First-principles data

- Rh4Hf3Sc (Pmmm, #47): r2SCAN E_hull 43 meV/atom, E_coh per atom 6.54 eV per atom, density of states at the Fermi energy 0.70 per eV per atom, band-structure Sommerfeld coefficient γ_band 13.20 mJ/(mol K²), density 12.02 g cm⁻³, formation energy per atom including spin-orbit coupling -0.940 eV per atom
- SnIn6Sr (Cmmm, #65): r2SCAN E_hull 94 meV/atom, E_coh per atom 2.60 eV per atom, density of states at the Fermi energy 0.48 per eV per atom, band-structure Sommerfeld coefficient γ_band 8.96 mJ/(mol K²), density 6.72 g cm⁻³, formation energy per atom including spin-orbit coupling -0.167 eV per atom
- KLiS (P4/nmm): PBEsol average linear CTE at 300 K 26.48 ×10⁻⁶ K⁻¹, mode-averaged Grüneisen parameter at T = 300 K 1.357, Cp (300 K) 69.90 J/(mol K), entropy S at T = 298.15 K 86.73 J/(mol K)
- Ga3In7 (P-1, #2): r2SCAN E_coh per atom 2.49 eV per atom, density of states at the Fermi energy 0.36 per eV per atom, band-structure Sommerfeld coefficient γ_band 8.6 mJ/(mol K²), density 6.83 g cm⁻³